tetragonal TiGa3(112)/tetragonal NiSi3P4(100) stack; r2SCAN+rVV10 with HSE06 band edges (remark: this method failed a lab check: a barrier's change between two metals on one substrate); n-type Schottky barrier height: 0.52 eV; p-type Schottky barrier height: 0.40 eV